First-principles data

Calculations on Fe4Co5 (I4/mmm) with DFT (r2SCAN) yield a field gradient Vzz (Fe) of 0.60 ×10²¹ V/m² and a field gradient's asymmetry (Fe) of 0.32.
Calculations on YCo(CN)6 (P63/mmc) with DFT (r2SCAN) yield a field gradient Vzz (Y) of -9.98 ×10²¹ V/m², a field gradient's asymmetry (Y) of 0.00, a field gradient Vzz (Co) of -0.172 ×10²¹ V/m², a field gradient's asymmetry (Co) of 0.00, a quadrupole coupling size (Co) of 1.75 MHz and a highest NQR line (Co) of 0.375 MHz.
With r2SCAN+rVV10, we obtain for PaLaTe$_{4}$ (P2$_{1}$/m, monoclinic) a field gradient Vzz (La) of 2.60 ×10²¹ V/m², a field gradient's asymmetry (La) of 0.50, a quadrupole coupling size (La) of 13.0 MHz and a highest NQR line (La) of 2.71 MHz.
Calculations on Zn$_{2}$MgSe$_{3}$ (Cc, monoclinic) with DFT (r2SCAN) yield a field gradient Vzz (Mg) of 0.128 ×10²¹ V/m², a field gradient's asymmetry (Mg) of 0.18, a quadrupole coupling size (Mg) of 0.617 MHz and a highest NQR line (Mg) of 0.184 MHz.
With r2SCAN+U+rVV10, we obtain for IrNiCl$_{6}$ (P-31c, trigonal) a field gradient Vzz (Ni) of 0.35 ×10²¹ V/m², a field gradient's asymmetry (Ni) of 0.00, a quadrupole coupling size (Ni) of 1.37 MHz, a highest NQR line (Ni) of 0.686 MHz, a field gradient Vzz (Cl) of 17.3 ×10²¹ V/m² and a field gradient's asymmetry (Cl) of 0.80.
Calculations on Hg2SnS2Br2 (P21/c) with r2SCAN+rVV10 yield a field gradient Vzz (Sn) of -2.54 ×10²¹ V/m² and a field gradient's asymmetry (Sn) of 0.30.
With DFT (r2SCAN), we obtain for NaCs$_{3}$Ge$_{4}$ (Cmcm, orthorhombic) a field gradient Vzz (Na) of -2.05 ×10²¹ V/m², a field gradient's asymmetry (Na) of 0.09, a quadrupole coupling size (Na) of 5.15 MHz and a highest NQR line (Na) of 2.58 MHz.
With DFT (r2SCAN), we obtain for PtIrRhNi (P4mm, tetragonal) a field gradient Vzz (Ni) of 2.50 ×10²¹ V/m², a field gradient's asymmetry (Ni) of 0.00, a quadrupole coupling size (Ni) of 9.79 MHz, a highest NQR line (Ni) of 4.90 MHz, a field gradient Vzz (Rh) of -0.93 ×10²¹ V/m² and a field gradient's asymmetry (Rh) of 0.00.
Calculations on Co$_{4}$Y$_{3}$Ge$_{4}$ (Immm, orthorhombic) with DFT (r2SCAN) yield a field gradient Vzz (Co) of -5.73 ×10²¹ V/m², a field gradient's asymmetry (Co) of 0.80, a quadrupole coupling size (Co) of 58.2 MHz and a highest NQR line (Co) of 11.6 MHz.
With DFT (r2SCAN), we obtain for potassium yttrium sulfate (R-3, rhombohedral) a field gradient Vzz (K) of 1.33 ×10²¹ V/m², a field gradient's asymmetry (K) of 0.00, a quadrupole coupling size (K) of 1.93 MHz, a highest NQR line (K) of 0.967 MHz, a field gradient Vzz (Y) of -2.19 ×10²¹ V/m² and a field gradient's asymmetry (Y) of 0.00.
With DFT (r2SCAN), we obtain for GaPt$_{4}$Sc$_{2}$Ge (Amm2, orthorhombic) a field gradient Vzz (Ga) of -4.34 ×10²¹ V/m², a field gradient's asymmetry (Ga) of 0.76, a quadrupole coupling size (Ga) of 17.9 MHz, a highest NQR line (Ga) of 9.79 MHz, a field gradient Vzz (Ge) of 6.34 ×10²¹ V/m² and a field gradient's asymmetry (Ge) of 0.49.
Calculations on LaCuMgFeO6 (Pc) with r2SCAN+U yield a field gradient Vzz (Fe) of -5.30 ×10²¹ V/m² and a field gradient's asymmetry (Fe) of 0.09.
With DFT (r2SCAN), we obtain for Mo$_{2}$TiGe$_{6}$ (C222, orthorhombic) a field gradient Vzz (Ti) of -1.57 ×10²¹ V/m², a field gradient's asymmetry (Ti) of 0.20, a quadrupole coupling size (Ti) of 9.40 MHz, a highest NQR line (Ti) of 2.01 MHz, a field gradient Vzz (Mo) of 1.14 ×10²¹ V/m² and a field gradient's asymmetry (Mo) of 0.95.
With r2SCAN+rVV10, we obtain for C$_{6}$H$_{2}$CdN$_{2}$O$_{4}$ (P2$_{1}$/c, monoclinic) a field gradient Vzz (Cd) of 8.50 ×10²¹ V/m² and a field gradient's asymmetry (Cd) of 0.31.
With DFT (r2SCAN), we obtain for ZnPt$_{4}$Ca$_{2}$Si$_{3}$ (P-4m2, tetragonal) a field gradient Vzz (Ca) of 1.09 ×10²¹ V/m², a field gradient's asymmetry (Ca) of 0.33, a quadrupole coupling size (Ca) of 1.07 MHz, a highest NQR line (Ca) of 0.227 MHz, a field gradient Vzz (Zn) of 2.47 ×10²¹ V/m² and a field gradient's asymmetry (Zn) of 0.00.
With DFT (r2SCAN), we obtain for Al$_{3}$CuSc$_{2}$YGe$_{2}$ (Amm2, orthorhombic) a field gradient Vzz (Cu) of -1.69 ×10²¹ V/m², a field gradient's asymmetry (Cu) of 0.32, a quadrupole coupling size (Cu) of 8.97 MHz, a highest NQR line (Cu) of 4.56 MHz, a field gradient Vzz (Ge) of -7.91 ×10²¹ V/m² and a field gradient's asymmetry (Ge) of 0.29.